DFT results

At the r²SCAN+rVV10 level, NaBaInTe3 (P21/m) shows a volume of the unit cell (Z = 2) of 439.2 Å³ and a volume per atom of 36.60 Å³. At the HSE06+D3 level, BaI2 (P-62m) shows a volume of the unit cell (Z = 3) of 356.2 Å³. According to DFT (PBEsol), orthorhombic Al5 As2 Ga2 In1 N6 (Imm2, orthorhombic) has a volume of the unit cell of 441.4 Å³ and a number of formula units Z of 2. According to r²SCAN+rVV10, monoclinic C14H12B2O4 (P21/c, monoclinic) has a volume of the unit cell (64 atoms) of 608.0 Å³. At the MACE-MPA-0 (machine-learned potential) level, trigonal Co1 Ir3 Ni2 Si3 (P3m1, trigonal) shows a volume of the unit cell of 125.5 Å³, a number of atoms in the cell of 9 and a volume per atom of 13.94 Å³. According to RPBE, zinc blende tin carbide has a volume of the unit cell (Z = 4) of 133.8 Å³. At the r²SCAN+rVV10 level, Cu2Cr3SbS8 (R-3m) shows a volume of the unit cell (hexagonal axes, 42 atoms) of 747.0 Å³ and a volume per atom of 17.79 Å³. At the DFT-LDA level, anti-Ruddlesden–Popper Ca4Bi2O shows a volume of the unit cell of 347.4 Å³, a number of atoms in the cell of 14 and a volume per atom of 24.81 Å³. According to r2SCAN meta-GGA, BaRuP (P4/nmm) has a volume of the unit cell of 164.6 Å³ and a number of atoms in the cell of 6. At the r2SCAN meta-GGA level, tetragonal ordered Ba0.75Ca0.25 (P4/mmm, tetragonal) shows a volume of the unit cell (4 atoms) of 238.4 Å³. At the AM05 level, filled skutterudite PrRu4P12 shows a volume of the unit cell of 513.7 Å³ and a number of atoms in the cell of 34. At the DFT (PBEsol) level, monoclinic In1 N6 Sc5 (C2/m, monoclinic) shows a volume of the unit cell (24 atoms) of 272.9 Å³.